Simulation summary

Compound & Space group & Case & Method & Result \\
\hline
La5YN5 & C2/m & - & DFT-r2SCAN & electrons per atom (filled shells, N 2p) 4.0; band centre from the Fermi level (filled shells, N 2p) -2.68 eV \\
Rb₂LiCuMg₂Te₃Se & P1, no. 1 & - & r²SCAN+rVV10 & volume 29.1 Å³ per atom \\
SrAgAuAl₂ & Imm2, no. 44 & - & DFT-r2SCAN & volume 22.1 Å³ per atom \\
BaIrSiO₆ & P312, no. 149 & -1% uniaxial deformation along [112̄0] & DFT-HSE06 & net moment 0.33 μB per atom \\
Ba₃Ti₄Ta₄O₂₁ & C2/c, no. 15 & - & r²SCAN shifted to the HSE06 gap & refractive index at 589 nm (along b) 2.21; refractive index at 589 nm (at 30° from a) 2.22; refractive index at 589 nm (at 30° from c) 2.24 \\
CaZrN₂ & R3̄m, no. 166 & 4 GPa & SevenNet-0 (machine-learned potential) & lowest optical phonon at the zone centre (negative if imaginary) 125.3 cm⁻¹ \\
Pd₇CuP₂ & I4/mmm, no. 139 & - & DFT-r2SCAN & mean interband ε2 from 800 to 2500 nm 36 \\
Ba₆RhAu & P3̄1c, no. 163 & - & DFT-r2SCAN & energy above hull 8 meV/atom; cohesive energy 2.97 eV/atom; density 4.61 g/cm³; formation energy with spin-orbit coupling -0.328 eV/atom \\